r2SCAN+U and HSE06 gives MnGeO₃ (space group C2/c) a position of the strongest infrared absorption band of 732 1/cm, an infrared intensity I_IR of the strongest IR-active phonon of 553 km/mol, a total IR intensity of 2993 km/mol and a highest LO frequency of the IR-active modes of 869 1/cm.
r2SCAN+rVV10 and r2SCAN gives struvite-type TlMgPO₄·6H₂O a position of the strongest infrared absorption band of 3126 1/cm, an infrared intensity I_IR of the strongest IR-active phonon of 6364 km/mol, a total IR intensity of 36289 km/mol and a highest LO frequency of the IR-active modes of 3522 1/cm.
r2SCAN+rVV10 and r2SCAN predicts that RbSc₅Te₈ (space group C2/m) has a position of the strongest infrared absorption band of 170 1/cm, an infrared intensity I_IR of the strongest IR-active phonon of 1703 km/mol, a total IR intensity of 6026 km/mol and a highest LO frequency of the IR-active modes of 274 1/cm.
r2SCAN+rVV10 and r2SCAN predicts that AgAlSiTe₄ (space group I4̄) has a position of the strongest infrared absorption band of 306 1/cm, an infrared intensity I_IR of the strongest IR-active phonon of 528 km/mol, a total IR intensity of 1506 km/mol and a highest LO frequency of the IR-active modes of 369 1/cm.